First-principles data

Rb2SbBrCl6 [P-1, no. 2] / r2SCAN+rVV10 / CBM effective mass: 0.58 m0
C2H9N11O8 [C2/c, no. 15], at 1 GPa / DFT-LDA (remark: doubtful) / CBM effective mass: 5.43 m0
CsBaCuBr4 [P21/m, no. 11] / r2SCAN+rVV10 / CBM effective mass: 0.41 m0
CsBeCrSe3 [Cmcm] / r2SCAN+rVV10 / CBM effective mass: 0.97 m0